Computed values

[DFT-r2SCAN] VMn3Pd12 intermetallic [P4/mmm]: resistivity times mean free path along worst axis = 20.2 ×10⁻¹⁶ Ω m², spin polarisation of current = 18 %
[DFT-r2SCAN] Pd5Zn2In intermetallic [I4/mmm]: resistivity times mean free path along worst axis = 14.9 ×10⁻¹⁶ Ω m²
[DFT-r2SCAN] Cu3Au12In intermetallic [P4/mmm]: resistivity times mean free path along worst axis = 11.7 ×10⁻¹⁶ Ω m²
[DFT-r2SCAN] Ca2FeNi3P4 [P-4m2]: resistivity times mean free path along worst axis = 107 ×10⁻¹⁶ Ω m²
[DFT-r2SCAN] La3Ag2Au9 intermetallic [Immm]: resistivity times mean free path along worst axis = 31.4 ×10⁻¹⁶ Ω m²
[DFT-r2SCAN] Ca2LaRh intermetallic [Cmcm]: resistivity times mean free path along worst axis = 54.6 ×10⁻¹⁶ Ω m²
[DFT-r2SCAN] Ca3PtGa3Sn2 intermetallic [P-62m]: resistivity times mean free path along worst axis = 32.4 ×10⁻¹⁶ Ω m²
[DFT-r2SCAN] Rb [I41/amd]: resistivity times mean free path along worst axis = 28.9 ×10⁻¹⁶ Ω m²